Computed values

- Ti4P3 (I-43d): r2SCAN meta-GGA 450 nm reflectance 41 %, 550 nm reflectance 49 %, 633 nm reflectance 57 %, 650 nm reflectance 58 %
- tetragonal calcium palladium copper germanide (CaPdCuGe$_2$) (I$\bar{4}$m2): r2SCAN meta-GGA 450 nm reflectance 38 %, 550 nm reflectance 43 %, 633 nm reflectance 53 %, 650 nm reflectance 53 %
- RuRh4Ga5 (P4/mmm): r2SCAN meta-GGA 450 nm reflectance 45 %, 550 nm reflectance 46 %, 633 nm reflectance 47 %, 650 nm reflectance 47 %
- tetragonal hafnium manganese boride (HfMn$_2$B$_2$) (I4/mmm): r2SCAN meta-GGA 450 nm reflectance 55 %, 550 nm reflectance 54 %, 633 nm reflectance 55 %, 650 nm reflectance 55 %
- tetragonal FePd$_8$ intermetallic (I4/mmm): r2SCAN meta-GGA 450 nm reflectance 67 %, 550 nm reflectance 71 %, 633 nm reflectance 73 %, 650 nm reflectance 74 %
- anti-ThCr2Si2-type La$_2$BiO$_2$: r2SCAN meta-GGA 450 nm reflectance 20 %, 550 nm reflectance 11 %, 633 nm reflectance 40 %, 650 nm reflectance 50 %
- tetragonal B2 Ir1 La2 N2 Rh1 (P$\bar{4}$m2): r2SCAN meta-GGA 450 nm reflectance 41 %, 550 nm reflectance 41 %, 633 nm reflectance 42 %, 650 nm reflectance 42 %
- orthorhombic Ca$_3$ZnIn$_2$ intermetallic (Cmmm): r2SCAN meta-GGA 450 nm reflectance 56 %, 550 nm reflectance 58 %, 633 nm reflectance 59 %, 650 nm reflectance 60 %
- monoclinic molybdenum phosphide (Mo$_8$P$_5$) (Pm): r2SCAN meta-GGA 450 nm reflectance 54 %, 550 nm reflectance 52 %, 633 nm reflectance 55 %, 650 nm reflectance 55 %
- tetragonal AgIn$_4$Sn$_4$ intermetallic (I$\bar{4}$2m): r2SCAN meta-GGA 450 nm reflectance 84 %, 550 nm reflectance 84 %, 633 nm reflectance 84 %, 650 nm reflectance 84 %
- tetragonal W$_5$Mo$_3$ intermetallic (P4/mmm): r2SCAN meta-GGA 450 nm reflectance 54 %, 550 nm reflectance 57 %, 633 nm reflectance 56 %, 650 nm reflectance 56 %
- cubic VRuIrAl intermetallic (F$\bar{4}$3m): r2SCAN meta-GGA 450 nm reflectance 55 %, 550 nm reflectance 57 %, 633 nm reflectance 57 %, 650 nm reflectance 57 %
- tetragonal As1 Si2 Ti5 (I4/mcm): r2SCAN meta-GGA 450 nm reflectance 45 %, 550 nm reflectance 50 %, 633 nm reflectance 48 %, 650 nm reflectance 48 %
- SrLa2Ga6 (P6/mmm): r2SCAN meta-GGA 450 nm reflectance 45 %, 550 nm reflectance 40 %, 633 nm reflectance 42 %, 650 nm reflectance 43 %
- monoclinic yttrium iridium indium germanide (Y$_4$Ir$_2$InGe$_4$) (C2/m): r2SCAN meta-GGA 450 nm reflectance 49 %, 550 nm reflectance 48 %, 633 nm reflectance 49 %, 650 nm reflectance 49 %
- orthorhombic La$_2$Ni$_4$Cu$_5$ intermetallic (Fmmm): r2SCAN meta-GGA 450 nm reflectance 54 %, 550 nm reflectance 56 %, 633 nm reflectance 60 %, 650 nm reflectance 61 %
- monoclinic tantalum phosphide (TaP$_4$) (C2/c): r2SCAN meta-GGA 450 nm reflectance 40 %, 550 nm reflectance 44 %, 633 nm reflectance 43 %, 650 nm reflectance 43 %
- monoclinic Na$_2$PdPb intermetallic (C2/m): r2SCAN meta-GGA 450 nm reflectance 45 %, 550 nm reflectance 44 %, 633 nm reflectance 47 %, 650 nm reflectance 49 %
- tetragonal strontium platinum zinc germanide (Sr$_2$PtZn$_3$Ge$_4$) (P$\bar{4}$m2): r2SCAN meta-GGA 450 nm reflectance 52 %, 550 nm reflectance 43 %, 633 nm reflectance 49 %, 650 nm reflectance 51 %
- L21 Ni$_2$TaAl: r2SCAN meta-GGA 450 nm reflectance 41 %, 550 nm reflectance 48 %, 633 nm reflectance 41 %, 650 nm reflectance 39 %
- rhombohedral Y$_2$Cu$_{15}$Al$_2$ intermetallic (R$\bar{3}$m): r2SCAN meta-GGA 450 nm reflectance 60 %, 550 nm reflectance 64 %, 633 nm reflectance 68 %, 650 nm reflectance 71 %
- trigonal RhPdBi$_2$ intermetallic (P$\bar{3}$m1): r2SCAN meta-GGA 450 nm reflectance 54 %, 550 nm reflectance 61 %, 633 nm reflectance 66 %, 650 nm reflectance 66 %
- hcp Re (P63/mmc): r2SCAN meta-GGA 450 nm reflectance 59 %, 550 nm reflectance 54 %, 633 nm reflectance 55 %, 650 nm reflectance 55 %
- Ag4OF2 (I4/mmm): r2SCAN meta-GGA 450 nm reflectance 23 %, 550 nm reflectance 22 %, 633 nm reflectance 21 %, 650 nm reflectance 22 %